First-principles data

the cesium neptunium fluoride CsNpF5 (C2/c) was studied in r2SCAN+U, where its abs(m_spin) on Np (SOC) equals 2.41 Bohr magnetons.
Ti2CoIr2AgAl2 (P-4m2) was studied in r²SCAN, where its abs(m_spin) on Co (SOC) equals 1.63 Bohr magnetons.
Within r2SCAN+rVV10, the rubidium uranium titanium sulfide Rb3U3TiS8 (R-3m) is found to have an abs(m_spin) on U (SOC) of 2.12 Bohr magnetons, an abs(m_spin) on Ti (SOC) of 1.11 Bohr magnetons and a net μ_spin (SOC) of 8.66 μB per formula unit.
NpGeBr6 (C2/m) was studied in r2SCAN+rVV10, where its abs(m_spin) on Np (SOC) equals 2.83 Bohr magnetons.
Within r²SCAN, TaFe4Pd (F-43m) is found to have an abs(m_spin) on Ta (SOC) of 0.69 Bohr magnetons, an abs(m_spin) on Fe (SOC) of 2.59 Bohr magnetons, an abs(m_spin) on Pd (SOC) of 0.22 Bohr magnetons and a net μ_spin (SOC) of 9.22 μB per formula unit.
Within r²SCAN, the cerium tin hydride Ce2SnH2 (I4/mmm) is found to have an abs(m_spin) on Ce (SOC) of 0.90 Bohr magnetons.
the titanium platinum oxide Ti3PtO (I4/mcm) was studied in r²SCAN, where its abs(m_spin) on Ti (SOC) equals 0.21 Bohr magnetons and its net μ_spin (SOC) equals 1.00 μB per formula unit.
Within r2SCAN+U+rVV10, VHI4 (C2/c) is found to have an abs(m_spin) on V (SOC) of 2.04 Bohr magnetons and a net μ_spin (SOC) of 2.01 μB per formula unit.
Within r²SCAN, Gd2Te4O11 (C2/c) is found to have an abs(m_spin) on Gd (SOC) of 6.84 Bohr magnetons.
Within r2SCAN+rVV10, Tl3ScU2Se6 (C2/m) is found to have an abs(m_spin) on U (SOC) of 2.42 Bohr magnetons.
the rubidium ruthenium osmium oxide Rb2RuOs3O12 (R-3m) was studied in r²SCAN, where its abs(m_spin) on Ru (SOC) equals 1.02 Bohr magnetons and its abs(m_spin) on Os (SOC) equals 0.54 Bohr magnetons.
Within r2SCAN+rVV10, the barium calcium uranium sulfide Ba3CaU2S9 (P-3m1) is found to have an abs(m_spin) on U (SOC) of 1.04 Bohr magnetons.